Simulation summary

We ran r2SCAN+U on the (100) surface of MgV<sub>4</sub>O<sub>10</sub>·4H<sub>2</sub>O in P-1 (top layer O, then H) and found that its local moment on the vanadium atoms nearest the surface is 0.02 μB. We ran r2SCAN meta-GGA on the (100) surface of Li2EuGeS4 in I-42m (ending in 2 S over Li2EuGe) and found that its local moment on the europium atoms nearest the surface is 6.86 μB. We ran r2SCAN+rVV10 on the (20-1) surface of monoclinic VTe<sub>2</sub> in C2/m (top layer 2 Te, then Te) and found that its local moment on the vanadium atoms nearest the surface is 1.71 μB. We ran r2SCAN meta-GGA on the (011) surface of ZnCoPdO4 in Imma (ending in half a plane of Pd over Zn) and found that its local moment on the palladium atoms nearest the surface is 0.62 μB. We ran r2SCAN meta-GGA on the (101) surface of PtNi<sub>4</sub> in I4/m (top layer Ni, then Ni and Pt) and found that its local moment on the nickel atoms nearest the surface is 1.02 μB and its local moment on the platinum atoms nearest the surface is 0.34 μB. We ran r2SCAN+rVV10 on the (201) surface of GeVTe<sub>6</sub> in C2/m (top layer half a plane of Te, then Te, Te, half a plane of Te and V) and found that its local moment on the vanadium atoms nearest the surface is 1.41 μB. When the (110) surface of zircon-type CrTbO<sub>4</sub> (top layer 2 O, then TbCr, pattern: 1 of 2 that end so) is calculated with r2SCAN meta-GGA (remark: 4f moments left out), the local moment on the chromium atoms nearest the surface is 0.39 μB. We ran r2SCAN+U on the (10-10) surface of NiZnSrF<sub>6</sub> in P-31c (top layer Zn (out of ZnNi), then half a plane of F, half a plane of F, Ni (out of ZnNi) and Sr<sub>2</sub>F<sub>4</sub>) and found that its local moment on the nickel atoms nearest the surface is 1.75 μB.